We ran DFT (r2SCAN) on Cd(NO3)(OH) (P21/c) and found that its average Bader charge of Cd is 1.40 e, its average Bader charge of N is 0.89 e, its average Bader charge of H is 0.61 e and its average Bader charge of O is -0.73 e.
We ran r²SCAN+rVV10 on KTlTe (Pnma) and found that its average Bader charge of K is 0.78 e, its average Bader charge of Tl is 0.29 e and its average Bader charge of Te is -1.07 e.